Computed values

KInSi2O6 [C2/c]
functional: r2SCAN shifted to the HSE06 gap
n∞: 1.67
electronic dielectric constant: 2.80
index of refraction at 589 nm: 1.69
long-wavelength Δn: 0.024
birefringence (λ = 589 nm): 0.024
Abbe's number: 65

K2PbCuF8 [P-1]
functional: r2SCAN shifted to the HSE06 gap
n∞: 1.47
electronic dielectric constant: 2.15
index of refraction at 589 nm: 1.48
long-wavelength Δn: 0.068
birefringence (λ = 589 nm): 0.073
Abbe's number: 46

BWO [Aea2]
functional: r2SCAN shifted to the HSE06 gap
n∞: 2.34
electronic dielectric constant: 5.45
index of refraction at 589 nm: 2.42
long-wavelength Δn: 0.051
birefringence (λ = 589 nm): 0.064
Abbe's number: 22

C22H20Br2N4O6S2 [P-1]
functional: r2SCAN+rVV10 shifted to the HSE06 gap
n∞: 1.87
electronic dielectric constant: 3.49
index of refraction at 589 nm: 1.97
long-wavelength Δn: 0.613
birefringence (λ = 589 nm): 0.805
direct-transition absorption onset at α = 1 × 10⁴ cm⁻¹: 3.30 eV

seligmannite (PbCuAsS3)
functional: r2SCAN shifted to the HSE06 gap + spin-orbit coupling
n∞: 2.89
electronic dielectric constant: 8.33
index of refraction at 589 nm: 3.41
long-wavelength Δn: 0.049
birefringence (λ = 589 nm): 0.176
direct-transition absorption onset at α = 1 × 10⁴ cm⁻¹: 1.87 eV

Sr3Fe2RhO9 [P-3m1]
functional: r2SCAN+U shifted to the HSE06 gap
n∞: 3.15
electronic dielectric constant: 9.95
index of refraction at 589 nm: 2.47
long-wavelength Δn: 0.007
birefringence (λ = 589 nm): 1.001
direct-transition absorption onset at α = 1 × 10⁴ cm⁻¹: 0.87 eV

Ba2LaGaSe5 [Cmc2_1]
functional: r2SCAN+rVV10 shifted to the HSE06 gap
n∞: 2.44
electronic dielectric constant: 5.94
index of refraction at 589 nm: 2.66
long-wavelength Δn: 0.073
birefringence (λ = 589 nm): 0.148
direct-transition absorption onset at α = 1 × 10⁴ cm⁻¹: 1.93 eV

C11H12N2O2 [P-1]
functional: r2SCAN+rVV10 shifted to the HSE06 gap
n∞: 1.76
electronic dielectric constant: 3.11
index of refraction at 589 nm: 1.82
long-wavelength Δn: 0.319
birefringence (λ = 589 nm): 0.360
Abbe's number: 18

TlPb2BrCl4 [C2/m]
functional: r2SCAN+rVV10 shifted to the HSE06 gap
n∞: 2.19
electronic dielectric constant: 4.81
index of refraction at 589 nm: 2.29
long-wavelength Δn: 0.084
birefringence (λ = 589 nm): 0.106
Abbe's number: 17

CsK3H4 [I4/mmm]
functional: r2SCAN+rVV10 shifted to the HSE06 gap
n∞: 1.62
electronic dielectric constant: 2.64
index of refraction at 589 nm: 1.67
long-wavelength Δn: 0.007
birefringence (λ = 589 nm): 0.007
Abbe's number: 17

Rb2CaUS4 [P2/m]
functional: r2SCAN+rVV10 shifted to the HSE06 gap
n∞: 2.05
electronic dielectric constant: 4.20
index of refraction at 589 nm: 2.13
long-wavelength Δn: 0.142
birefringence (λ = 589 nm): 0.207
direct-transition absorption onset at α = 1 × 10⁴ cm⁻¹: 2.88 eV

CuCdAlS3 [Cm]
functional: r2SCAN shifted to the HSE06 gap
n∞: 2.37
electronic dielectric constant: 5.61
index of refraction at 589 nm: 2.54
long-wavelength Δn: 0.063
birefringence (λ = 589 nm): 0.064
direct-transition absorption onset at α = 1 × 10⁴ cm⁻¹: 2.25 eV

MgZnS2 [Cm]
functional: r2SCAN shifted to the HSE06 gap
n∞: 2.12
electronic dielectric constant: 4.50
index of refraction at 589 nm: 2.19
long-wavelength Δn: 0.012
birefringence (λ = 589 nm): 0.015
Abbe's number: 22

C28H22N2Nd2O18 [P-1]
functional: r2SCAN+rVV10 shifted to the HSE06 gap
n∞: 1.80
electronic dielectric constant: 3.24
index of refraction at 589 nm: 1.86
long-wavelength Δn: 0.327
birefringence (λ = 589 nm): 0.396
Abbe's number: 19

K2WBr4F2 [C2/m]
functional: r2SCAN+U+rVV10 shifted to the HSE06 gap
n∞: 1.87
electronic dielectric constant: 3.49
index of refraction at 589 nm: 1.93
long-wavelength Δn: 0.203
birefringence (λ = 589 nm): 0.257
direct-transition absorption onset at α = 1 × 10⁴ cm⁻¹: 3.09 eV

RbMnCl3·2H2O [P-1]
functional: r2SCAN+U shifted to the HSE06 gap
n∞: 1.64
electronic dielectric constant: 2.68
index of refraction at 589 nm: 1.65
long-wavelength Δn: 0.067
birefringence (λ = 589 nm): 0.071
Abbe's number: 48

ScInWO6 [P-31c]
functional: r2SCAN shifted to the HSE06 gap
n∞: 2.18
electronic dielectric constant: 4.74
index of refraction at 589 nm: 2.25
long-wavelength Δn: 0.107
birefringence (λ = 589 nm): 0.111
Abbe's number: 23

pyrite-type zinc diselenide [Pa-3]
functional: r2SCAN shifted to the HSE06 gap
n∞: 3.04
electronic dielectric constant: 9.22
index of refraction at 589 nm: 3.63
direct-transition absorption onset at α = 1 × 10⁴ cm⁻¹: 2.14 eV
calculated offset of the absorption onset above the band gap: 0.47 eV
direct-transition absorption onset at α = 10 × 10⁴ cm⁻¹: 2.43 eV

CrV2O6 [C2]
functional: r2SCAN+U shifted to the HSE06 gap
n∞: 2.20
electronic dielectric constant: 4.84
index of refraction at 589 nm: 2.33
long-wavelength Δn: 0.113
birefringence (λ = 589 nm): 0.147
direct-transition absorption onset at α = 1 × 10⁴ cm⁻¹: 2.75 eV

NpTeCl [Pmmn]
functional: r2SCAN+rVV10 shifted to the HSE06 gap
n∞: 2.40
electronic dielectric constant: 5.75
index of refraction at 589 nm: 2.75
long-wavelength Δn: 0.410
birefringence (λ = 589 nm): 0.634
direct-transition absorption onset at α = 1 × 10⁴ cm⁻¹: 2.17 eV

RbBa2US5 [Immm]
functional: r2SCAN+rVV10 shifted to the HSE06 gap
n∞: 2.21
electronic dielectric constant: 4.90
index of refraction at 589 nm: 2.40
long-wavelength Δn: 0.108
birefringence (λ = 589 nm): 0.115
direct-transition absorption onset at α = 1 × 10⁴ cm⁻¹: 2.45 eV

CsNaReH9 [Pnma]
functional: r2SCAN shifted to the HSE06 gap
n∞: 1.76
electronic dielectric constant: 3.11
index of refraction at 589 nm: 1.79
long-wavelength Δn: 0.008
birefringence (λ = 589 nm): 0.009
Abbe's number: 40

KNaPrNbO5 [P4/nmm]
functional: r2SCAN shifted to the HSE06 gap
n∞: 1.87
electronic dielectric constant: 3.49
index of refraction at 589 nm: 1.90
long-wavelength Δn: 0.011
birefringence (λ = 589 nm): 0.014
Abbe's number: 37

Mg2GeSe4 [I-42m]
functional: r2SCAN+rVV10 shifted to the HSE06 gap
n∞: 2.32
electronic dielectric constant: 5.37
index of refraction at 589 nm: 2.44
long-wavelength Δn: 0.088
birefringence (λ = 589 nm): 0.093
Abbe's number: 14